Computed values

[r2SCAN meta-GGA] Pt2YGe2 in I4/mmm, No. 139: conventional cell volume (10 atoms) = 185.0 Å³
[DFT-LDA] Zn2Mg3S5 in R-3m, No. 166: conventional cell volume (hexagonal axes) = 495.2 Å³, number of formula units Z = 3
[r2SCAN meta-GGA] Li4Pt5O12 in C2/c: conventional cell volume = 944.2 Å³, number of atoms in the cell = 84, volume per atom = 11.24 Å³
[vdW-DF] epsilon-indium(III) sulfide: conventional cell volume (hexagonal axes) = 734.5 Å³, number of formula units Z = 6